DFT results

Calculations on Cu2Zn3(AsO4)4 (space group P1) with r2SCAN shifted to the HSE06 gap yield a refractive index at long wavelengths of 2.11, an electronic permittivity of 4.45, a refractive index at 589 nm of 2.57, a birefringence at long wavelengths of 0.555, a birefringence at 589 nm of 1.264 and an onset of direct absorption at 1 per μm of 2.13 eV. With DFT (r2SCAN), we obtain for ZrRhPdSn (space group F-43m) a states at Fermi level with spin-orbit coupling of 0.63 per eV per atom. Calculations on apatite-type Ba5V3O12Cl with DFT (r2SCAN) yield a rms displacement at 298 K (Ba, c) of 0.087 Å, a rms displacement at 298 K (Ba, perpendicular to c) of 0.100 Å, a rms displacement at 298 K (V, c) of 0.082 Å, a rms displacement at 298 K (V, perpendicular to c) of 0.083 Å, a rms displacement at 298 K (O, c) of 0.113 Å and a rms displacement at 298 K (O, perpendicular to c) of 0.122 Å. With DFT (r2SCAN), we obtain for La3Pt4Al4 (space group Immm) an elastic constant (C11) of 192 GPa, an elastic constant (C12) of 102 GPa, an elastic constant (C13) of 84.0 GPa, an elastic constant (C22) of 147 GPa, an elastic constant (C23) of 72.7 GPa and an elastic constant (C33) of 157 GPa. Calculations on Pt2AgZn (space group Pmmm) with DFT (r2SCAN) yield a formation energy of -0.29 eV per atom. Calculations on ZrTaSnTe6 (space group P3m1) with DFT (LDA) yield a density of states within about 0.2 eV of the Fermi level of 0.563 states/eV per atom. Calculations on Cs2InVI6 (space group C2/m) with r2SCAN+U+rVV10 shifted to the HSE06 gap yield a refractive index at 589 nm (at 14° from c) of 3.13, a refractive index at 589 nm (along b) of 3.50 and a refractive index at 589 nm (at 21° from a) of 3.69. With DFT (r2SCAN), we obtain for Ba4MgSi2N6 (space group Fddd) a shear modulus of 31 GPa and a Young's modulus of 83 GPa. Calculations on TlHBr2 (space group I4/mcm) with DFT (PBEsol) yield a bulk modulus of 18 GPa. With r2SCAN+rVV10, we obtain for C12H8O2 (space group P21/c) a mean Bader charge (C) of 0.13 e, a mean Bader charge (H) of 0.10 e and a mean Bader charge (O) of -1.17 e. Calculations on SrCa2Au2 (space group Cmc2_1) with DFT (r2SCAN) yield a colour CIELAB (L*) of 87, a colour CIELAB (a*) of -4, a colour CIELAB (b*) of 10 and a colour CIELAB (C*) of 11. In the lab, Ti2GaN (P63/mmc) shows a bulk modulus of 189 GPa (anvil cell compression). Calculations on Ti2GaN (space group R-3m) with DFT (PBEsol) yield a bulk modulus of 168 GPa.